Computed values

## Fe2TaS3 (P21/m, monoclinic)
r2SCAN+rVV10 results
energy above hull: 158 meV/atom
cohesive energy: 5.24 eV/atom
states at Fermi level: 0.22 per eV per atom
unenhanced Sommerfeld coefficient: 3.12 mJ/(mol K²)
density: 5.95 g/cm³
formation energy with spin-orbit coupling: -0.672 eV/atom